Ga<sub>3</sub>AgEu (#107); r²SCAN (remark: not the ground state); formation energy: -0.45 eV/atom
Cu<sub>2</sub>Y<sub>4</sub>S (#12); r²SCAN; formation energy: -0.76 eV/atom
K2Na2Sm4Nb2O13 (C2/c); r²SCAN; formation energy: -3.10 eV/atom
GaAl2P2Sb (Imm2); GGA-PBEsol; formation energy: -0.33 eV/atom
AlIn<sub>4</sub>AgSe<sub>8</sub> (#111); r2SCAN+rVV10; formation energy: -0.68 eV/atom
ZnPdZr<sub>2</sub> (#139); r²SCAN; formation energy: -0.39 eV/atom
C<sub>20</sub>H<sub>14</sub>F<sub>2</sub> (#14); r2SCAN+rVV10; formation energy: -0.14 eV/atom
Hf3TiAu6 (Amm2); r2SCAN+rVV10 (remark: doubtful: it includes the strain energy of another functional's geometry); formation energy: -0.54 eV/atom
ScCo3Si2 (P6/mmm); r²SCAN; formation energy: -0.57 eV/atom
TiZr<sub>2</sub>O<sub>6</sub> (#136); r²SCAN; formation energy: -3.54 eV/atom
U<sub>2</sub>BaLi<sub>2</sub>S<sub>7</sub> (#139); r²SCAN; formation energy: -1.73 eV/atom
Si<sub>8</sub>B<sub>12</sub>P (#2), spin-restricted; r²SCAN; formation energy: -0.06 eV/atom